{"compound": "C15H16INO", "space_group": "P-1, triclinic", "method": "r2SCAN+rVV10 shifted to the HSE06 gap", "refractive index extrapolated to infinite wavelength": 1.99, "ε_inf": 3.94, "n at 589 nm": 2.27, "long-wavelength refractive-index anisotropy": 0.776, "birefringence at 589 nm": 1.297, "direct-transition absorption onset at α = 1 × 10⁴ cm⁻¹ [eV]": 2.50}
{"compound": "LaY3O6", "space_group": "Ia-3", "method": "DFT-r2SCAN", "static εr": 15}
{"compound": "MnRhAu2", "space_group": "I-4m2, tetragonal", "method": "DFT-r2SCAN", "⟨V_Bader⟩(Mn) [Å^3]": 10.7, "⟨V_Bader⟩(Rh) [Å^3]": 16.3, "⟨V_Bader⟩(Au) [Å^3]": 18.1}
{"compound": "Al4C2SeS", "space_group": "I-4", "system": "at 600 K", "method": "DFT-r2SCAN", "upper cut-off frequency enclosing 50% of the integrated spectral thermal conductivity κ(ω) for 100 nm grains [cm⁻¹]": 116, "upper cut-off frequency enclosing 90% of the integrated spectral thermal conductivity κ(ω) for 100 nm grains [cm⁻¹]": 264}
{"compound": "Y4CoAg3", "space_group": "P4/mmm", "method": "DFT-r2SCAN", "electronic density of states at the Fermi level N(EF) [per eV per atom]": 0.66}
{"compound": "MgAu2In", "space_group": "Pm, monoclinic", "method": "DFT-r2SCAN", "absorption cross section per unit volume of a small sphere in water from 400 to 700 nm [μm²/μm³]": 14, "absorption cross section per unit volume of a small sphere in water from 700 to 1350 nm [μm²/μm³]": 2.7}
{"compound": "Na3Ca3AsSb2", "space_group": "P-62m, hexagonal", "method": "rVV10", "remark": "without LO-TO splitting", "highest phonon wavenumber at q = 0 (without LO–TO splitting) [cm⁻¹]": 222}
{"compound": "ZrSnO3", "space_group": "R-3, rhombohedral", "method": "r2SCAN+rVV10", "remark": "without LO-TO splitting", "highest phonon wavenumber at q = 0 (without LO–TO splitting) [cm⁻¹]": 674}
{"compound": "stibivanite (VSb2O5)", "space_group": "C2/c", "method": "r2SCAN+U", "hull distance [meV atom⁻¹]": 15, "density [g/cm³]": 5.13, "formation energy with SOC [eV per atom]": -1.858, "lab value": "density 5.26 g/cm³ (stibivanite-2M, calculated from X-ray cell)"}
{"compound": "VFe4AlSi2", "space_group": "R-3m, rhombohedral", "system": "R-3m order with 100% unlike pairs", "method": "DFT-HSE06", "calculated bandgap [eV]": 1.4}
{"compound": "Sc11Ir4Ga9", "space_group": "Cmmm, orthorhombic", "method": "DFT-r2SCAN", "Ga 4p PDOS per atom integrated over occupied states": 2.4, "centroid of the occupied Ga 4p PDOS (EF = 0) [eV]": -2.60}
{"compound": "Ni15GaAl4", "space_group": "P4/mmm, tetragonal", "method": "DFT-r2SCAN", "⟨V_Bader⟩(Ni) [Å^3]": 12.6, "⟨V_Bader⟩(Ga) [Å^3]": 10.9, "⟨V_Bader⟩(Al) [Å^3]": 5.0}
{"compound": "NbFeBC", "space_group": "P4/nmm", "method": "MACE-MPA-0 (machine-learned potential)", "B0 [GPa]": 193}
{"compound": "YNi2Zn4", "space_group": "I4/mmm, tetragonal", "method": "DFT-PBEsol", "stiffness matrix element C33 [GPa]": 259.0, "stiffness matrix element C44 [GPa]": 46.42, "Poisson's ratio (Voigt–Reuss–Hill average)": 0.307, "isotropic aggregate VP [km/s]": 4.982, "vt (polycrystal) [km/s]": 2.627, "Debye temperature (elastic) [K]": 361.0}
{"compound": "Mg2Ti3AlB12", "space_group": "P6/mmm, hexagonal", "method": "DFT-r2SCAN", "density [g/cm³]": 3.65, "energy above the lowest-energy combination of other phases [meV atom⁻¹]": 4, "crystal binding energy relative to isolated atoms [eV per atom]": 5.94, "total DOS at the Fermi energy [per eV per atom]": 0.13}
{"compound": "MnPt2Zn2", "space_group": "Cmmm", "method": "DFT-r2SCAN", "⟨V_Bader⟩(Mn) [Å^3]": 10.7, "⟨V_Bader⟩(Pt) [Å^3]": 19.5, "⟨V_Bader⟩(Zn) [Å^3]": 11.2}
{"compound": "Li4Ba3Sb4", "space_group": "Immm, orthorhombic", "method": "r2SCAN with spin–orbit coupling", "remark": "The undoped crystal's own electrons and holes change the coefficient by 10 μV/K or more up to 10²⁰ per cm³ at 300 K, up to 10²⁰ at 600 K and up to 10²⁰ at 900 K, and the second set's often at heavier doping and lower temperature too. Those values, of which some even have their sign reversed, hang on the overlap, and on giving electrons and holes the same relaxation time. r2SCAN can close a real gap. HSE06 gives these bands a gap of 0.02 eV", "undoped conductivity σ divided by scattering time τ at room temperature [×10¹⁸ per Ω m s]": 11, "undoped conductivity σ divided by scattering time τ at 600 K [×10¹⁸ per Ω m s]": 15, "undoped conductivity σ divided by scattering time τ at 900 K [×10¹⁸ per Ω m s]": 19}
{"compound": "cubic HfO2(111)/cubic GaN(110) junction", "method": "r2SCAN+rVV10 with HSE06 band edges", "VBO (HfO2 − GaN) [eV]": -1.10, "CBO (HfO2 − GaN) [eV]": 1.33, "lab value": "the interface of GaN with HfO2: valence band offset 0.5 eV (GaN's edge is the higher, ALD film, XPS), conduction band offset 0.9 eV (HfO2's edge is the higher, PEALD HfO2, XPS)"}
{"compound": "TlPuVO6", "space_group": "C2, monoclinic", "method": "r2SCAN shifted to the HSE06 gap", "index of refraction at 589 nm for light polarized 31° from the c-axis": 1.96, "refractive index along the b axis at 589 nm": 2.14, "n(589 nm) at 37° from the a axis": 2.14}
{"compound": "Ho3WB7", "space_group": "Cmcm", "method": "DFT-r2SCAN", "average volume per atom [Å³/atom]": 12}
{"compound": "LiRh3Si2", "space_group": "P-3m1, trigonal", "method": "DFT-r2SCAN", "absorption cross section per unit volume of a small sphere in water from 400 to 700 nm [μm²/μm³]": 14, "absorption cross section per unit volume of a small sphere in water from 700 to 1350 nm [μm²/μm³]": 6.9}
{"compound": "PdPtSbO6", "space_group": "C2/c, monoclinic", "method": "DFT-r2SCAN", "magnitude of the Pd spin magnetic moment with spin-orbit coupling [μB]": 0.58}
{"compound": "Zr2NiGe2", "space_group": "C2/m, monoclinic", "method": "DFT-r2SCAN", "Vzz(Ni) [×10²¹ V/m²]": -1.86, "EFG asymmetry parameter η at the Ni site": 0.81, "absolute value of the nuclear quadrupole coupling constant of nickel [MHz]": 7.28, "highest nuclear quadrupole resonance frequency of nickel [MHz]": 4.02}
{"compound": "Y8P3NS3", "space_group": "R-3m", "method": "DFT-r2SCAN", "elastic shear modulus [GPa]": 59.4, "Young's modulus of elasticity [GPa]": 146, "Poisson's ratio": 0.23, "density [g/cm³]": 4.52, "bulk modulus of elasticity [GPa]": 89.9, "A^U": 0.59}
{"compound": "OsAlCl6", "space_group": "R-3m, rhombohedral", "system": "on the lattice of OsTlCl6", "method": "DFT-PBEsol", "total magnetic moment per atom [μB/atom]": 0.1}
{"compound": "tri-α-PbO2-type ZnTa2O6", "method": "DFT-r2SCAN", "maximum polar LO phonon wavenumber [cm⁻¹]": 890}
{"compound": "α-TeO2", "space_group": "P41212", "system": "S on O's site", "method": "DFT-HSE06", "remark": "further charges may be stable", "E(+4/0) - E_VBM [eV]": 1.46, "E_CBM - E(+4/0) [eV]": 2.70, "E(0/-2) - E_VBM [eV]": 3.29, "E_CBM - E(0/-2) [eV]": 0.87}
{"compound": "Ta5Co4P4", "space_group": "I4/m, tetragonal", "method": "DFT-r2SCAN", "remark": "metallic, and in good metals electrons carry most of the heat", "bulk modulus divided by modulus of rigidity": 1.89, "longitudinal sound velocity [km/s]": 5.85, "shear sound velocity [km/s]": 3.26, "mean acoustic wave velocity [km/s]": 3.63, "Debye temperature θD [K]": 459, "minimum lattice thermal conductivity [W/(m K)]": 1.2}
{"compound": "SrIn2Se4", "space_group": "Fddd, orthorhombic", "system": "antisite indium on the selenium sublattice, site 32h at 0.02 0.25 0.59", "method": "DD-RSH-CAM", "remark": "further charges may be stable", "E(+3/+1) - E_VBM [eV]": 1.06, "E_CBM - E(+3/+1) [eV]": 1.96, "E(+1/0) - E_VBM [eV]": 2.25, "E_CBM - E(+1/0) [eV]": 0.77, "E(0/-1) - E_VBM [eV]": 2.48, "E_CBM - E(0/-1) [eV]": 0.54}
{"compound": "Cd8Te7Se", "space_group": "F-43m, cubic", "method": "DFT-r2SCAN", "(∂Eg/∂T)_V at room temperature [meV/K]": -0.26, "electron-phonon zero-point renormalization of the band gap (fixed lattice) [meV]": -40, "electron-phonon renormalization of the band gap at room temperature (fixed lattice) [meV]": -104}
{"compound": "SrAgAl6", "space_group": "P4/mmm, tetragonal", "method": "DFT-r2SCAN", "elastic shear modulus [GPa]": 32.4, "Young's modulus of elasticity [GPa]": 83.6, "Poisson's ratio": 0.29, "density [g/cm³]": 3.59, "bulk modulus of elasticity [GPa]": 64.3, "A^U": 0.98}
{"compound": "Pa2I8Cl", "space_group": "C2/m, monoclinic", "method": "r2SCAN+rVV10", "Vzz(Cl) [×10²¹ V/m²]": 8.14, "EFG asymmetry parameter η at the Cl site": 0.24, "absolute value of the nuclear quadrupole coupling constant of chlorine [MHz]": 16.1, "highest nuclear quadrupole resonance frequency of chlorine [MHz]": 8.12}